[r2SCAN+U] Co2O7Pt2 in Fd-3m, #227: field gradient Vzz (Co) = -3.27 ×10²¹ V/m², field gradient's asymmetry (Co) = 0.00, quadrupole coupling size (Co) = 33.3 MHz, highest NQR line (Co) = 7.13 MHz
[r2SCAN with HSE06 band edges] TiRh3/6H-SiC (0001) Schottky junction (remark: this method failed its lab check): electron barrier = 1.18 eV, hole barrier = 1.73 eV
[r2SCAN with spin–orbit coupling] 15R-SZn, hole transport: highest power factor over relaxation time (600 K) = 26 ×10¹⁰ W/(m K² s), highest power factor over relaxation time (900 K) = 47 ×10¹⁰ W/(m K² s)
[r2SCAN with spin–orbit coupling] FePTe in P2_1/c, #14, hole transport (remark: The undoped crystal's own electrons and holes change the coefficient by 10 μV/K or more up to 10¹⁹ per cm³ at 900 K, and the second set's often at heavier doping and lower temperature too. Those values, of which some even have their sign reversed, hang on the gap, and on giving electrons and holes the same relaxation time. r2SCAN usually makes a gap too narrow): highest power factor over relaxation time (300 K) = 20 ×10¹⁰ W/(m K² s), highest power factor over relaxation time (600 K) = 25 ×10¹⁰ W/(m K² s), highest power factor over relaxation time (900 K) = 25 ×10¹⁰ W/(m K² s)
[r2SCAN with spin–orbit coupling] Ga2P4Sr3 in Pnnm, #58 (remark: The undoped crystal's own electrons and holes change the coefficient by 10 μV/K or more up to 10¹⁹ per cm³ at 900 K, and the second set's often at heavier doping and lower temperature too. Those values hang on the gap, and on giving electrons and holes the same relaxation time. r2SCAN usually makes a gap too narrow. HSE06 gives these bands a gap of 1.20 eV): undoped Seebeck coefficient with scattering by density of states (600 K) = -164 μV/K, undoped Seebeck coefficient with scattering by density of states (900 K) = -188 μV/K
[r²SCAN] Ho2O2(SO4) in C2/c: electron effective mass = 1.10 electron masses
[r2SCAN+D3(BJ)-ATM] ZnVN2 in R-3m, on the lattice of MgVN2: theoretical band gap = 0.00 eV
[HSE06] La3VN5 in I4/mcm: sizes of the largest moments within atomic spheres (N) = 0.64 μB
[r²SCAN] Y3PdZn3 in Imm2: plasma frequency = 3.14 eV, rms Fermi velocity = 3.30 ×10⁵ m/s, resistivity times mean free path = 17.9 ×10⁻¹⁶ Ω m², lowest plasma frequency = 2.01 eV, highest plasma frequency = 3.85 eV, resistivity times mean free path along best axis = 12.9 ×10⁻¹⁶ Ω m²
[r2SCAN shifted to the HSE06 gap] K2AlF5 in P4/mmm: refractive index at 589 nm (across c) = 1.35, refractive index at 589 nm (along c) = 1.36
[r2SCAN+rVV10] RbBeCrTe3 in Cmcm: field gradient Vzz (Rb) = 2.73 ×10²¹ V/m², field gradient's asymmetry (Rb) = 0.53, quadrupole coupling size (Rb) = 8.81 MHz, highest NQR line (Rb) = 4.61 MHz, field gradient Vzz (Be) = 0.15 ×10²¹ V/m², field gradient's asymmetry (Be) = 0.76
[r2SCAN+rVV10 with HSE06 band edges] beta-GeS2, nitrogen atom occupying a sulfur lattice site, Wyckoff position 4e (0.07, 0.17, 0.6), at the chemical potential limit most favorable to the defect: formation energy with Fermi level in mid gap = 2.53 eV
[r2SCAN+U] inverse trirutile Cr2O6W in P4_2/mnm, #136: shear modulus = 115 GPa, Young's modulus = 296 GPa
[SevenNet-l3i5 (machine-learned potential)] AlCoNiTi in F-43m, #216, under an applied pressure of 8 GPa: volume = 12.0 Å³ per atom
[r²SCAN] InS4Sc6 in Cmcm, #63, (130)-oriented surface, terminated by half a plane of In over Sc: surface energy = 0.83 J/m²
[r²SCAN] Ag4Mg3Zn2 in C2/m, #12: mean Bader charge (Mg) = 1.54 e, mean Bader charge (Ag) = -1.05 e, mean Bader charge (Zn) = -0.21 e
[r2SCAN+rVV10] Y6Ge3TeSe2 in C2/m: resistivity times mean free path along worst axis = 88.9 ×10⁻¹⁶ Ω m²
[HSE06 with spin–orbit coupling] interface of germanium with InGaP (In fraction 0.4375) (substrate: Ge(110)): hole barrier from the first layer into the second = 1.002 eV, theoretical first layer's gap = 0.716 eV, theoretical second layer's gap = 1.942 eV
[r²SCAN] RbTe in Pbam, #55: shear modulus (Hill average) = 8.93 GPa, Young's modulus (Hill average) = 22.22 GPa, Poisson's ratio (Hill average) = 0.244, longitudinal speed of sound in a polycrystal = 2.452 km/s, transverse speed of sound in a polycrystal = 1.427 km/s
[r2SCAN+rVV10] LiAsO2 in P21/c: electron mass (at 2° from [10−1]) = 1.2 m_e, electron mass (at 11° from [101]) = 1.8 m_e
[PBEsol+SOC] Cs2F5Mo in P4/mmm, #123 (remark: not the ground state): theoretical band gap = 0.88 eV
[HSE06 with spin–orbit coupling] F2NaNbO2 in P2_1/c, #14, n-type carriers: Seebeck coefficient at 300 K (doping 1e+18 per cm³) = -737 μV/K, Seebeck coefficient at 300 K (doping 1e+19 per cm³) = -538 μV/K, Seebeck coefficient at 300 K (doping 1e+20 per cm³) = -340 μV/K, Seebeck coefficient at 300 K (doping 1e+21 per cm³) = -140 μV/K
[r²SCAN] AuRu5Sc6 in Immm, #71: mean interband ε2 from 800 to 2500 nm = 22
[HSE06] Bi7Ta3O18 in P1: theoretical band gap = 3.66 eV